{"compound": "Cu4O(PO4)2", "space_group": "Pnma", "method": "r2SCAN+U", "average Bader volume per Cu atom [Å³]": 10.7, "average Bader volume per P atom [Å³]": 2.8, "average Bader volume per O atom [Å³]": 13.6}
{"compound": "O5SeTi", "space_group": "C2/c, #15", "method": "DFT-r2SCAN", "remark": "has imaginary modes; without LO-TO splitting", "ω_max(Γ) [1/cm]": 1023}